We ran LDA on trigonal tantalum hafnium carbide (TaHfC2) in P-3m1, No. 164 (remark: without LO-TO splitting) and found that its highest-frequency Γ mode without LO–TO splitting is 657 cm⁻¹.
We ran HSE on tetragonal cadmium oxide (CdO) in P4_2/mnm, No. 136 and found that its E_form is -1.0 eV per atom. In experiments on CdO (fcc, Fm-3m), the formation enthalpy is -258.2 kJ/mol (298 K).